DFT results

| Compound | Space group | System | Theory | Result |
|---|---|---|---|---|
| CsRbPbZn2S4 | Cm | - | PBEsol | polycrystalline longitudinal sound velocity 3.338 km s⁻¹; speed of sound (shear waves, polycrystal) 1.911 km s⁻¹; θD^el 213.0 K |
| WCrNiIr intermetallic | Pmmm | - | r2SCAN | ħω_p 5.15 eV; root mean square (RMS) electron velocity on the Fermi surface 5.47 ×10⁵ m/s; ρ·λ 10.7 ×10⁻¹⁶ Ω m²; minimum unscreened plasma frequency 4.80 eV; maximum Drude plasma frequency 5.45 eV; ρλ along the most favorable axis 9.81 ×10⁻¹⁶ Ω m² |
| IrPtSn2 | P-3m1 | - | r2SCAN | ρλ along the worst axis 15.3 ×10⁻¹⁶ Ω m² |
| LiFeSe4O10 | Pnc2 | - | r2SCAN+U | energy above the hull (EAH) 3 meV atom⁻¹; density 4.24 g cm⁻³ |
| yttrium tungsten nitride (YWN3) | C2/c | Sb on the W site | r2SCAN, against HSE06's band edges | donor depth below Ec 2.00 eV; acceptor level above the VBM 1.38 eV; depth ΔE of the deepest defect level from the closer of Ec and Ev 1.38 eV |
| PtAu2Sn3 intermetallic | R-3c | Mössbauer signal from 119Sn nuclei | r2SCAN | δIS (Sn, rel. to CaSnO3 or SnO2) 2.09 mm/s; Sn quadrupole splitting 0.56 mm/s; principal EFG component Vzz at the Sn site -6.71 ×10²¹ V/m²; Sn-site field-gradient asymmetry parameter 0.10 |
| HfCu12 intermetallic | I4/mmm | - | r2SCAN | CIELAB lightness L* 82; color coordinate a* 4; CIE b* -2; chroma C* 5 |
| C15 TaV2 | Fd-3m | evaluated at temperature T = 300 K | r2SCAN | cubic anharmonic force as a percentage of the harmonic force at classical thermal displacements 9; percent 4-phonon contribution to τ⁻¹ of heat-carrying phonons 3; percentage contribution of tunneling to thermal conductivity 0.00 |
| Pd2Al intermetallic | C2/m | - | HSE06 | lowest optical phonon frequency at Γ (imaginary shown as negative) 69.20 cm⁻¹ |
| Na10Be4Si4O17 | P-43m | - | r2SCAN | frequency of the strongest IR mode 926 cm⁻¹; band strength A of the most intense IR absorption 6134 km/mol; total IR intensity 16729 km/mol; highest longitudinal-optic (LO) polar mode frequency 1060 cm⁻¹ |
| potassium indium vanadium fluoride (K2InVF6) | P-1 | - | r2SCAN+U | Js 0.14 T |
| CdTe (100) (F-43m) deposited on GeTe (100) (Fm-3m) | - | - | r2SCAN+rVV10 | interface separation energy 0.356 J m⁻²; shortest interfacial contact distance 3.01 Å; interfacial dipole 0.355 eV |